DFT results

- BaCrO8P2 (C2/m), T = 300 K: r²SCAN+U median group speed of heat-carrying modes in the direction of poorest heat conduction 1.9 km/s, median lifetime of heat-carrying phonons along the direction of lowest thermal conductivity 8.5 ps
- CaCu2O3 (Pmmn), at 600 K: r2SCAN median group speed of heat-carrying modes in the direction of best heat conduction 2.2 km/s, median heat-carrier lifetime in the most thermally conductive direction 1.6 ps
- CoMnSeO6 (C2/c), at 600 K: r²SCAN+U median group speed of heat-carrying modes in the direction of best heat conduction 3.2 km/s, median heat-carrier lifetime in the most thermally conductive direction 3.8 ps
- B5BaKO9 (P21/c), T = 600 K: r2SCAN median group speed of heat-carrying modes in the direction of poorest heat conduction 1.2 km/s, median lifetime of heat-carrying phonons along the direction of lowest thermal conductivity 2.6 ps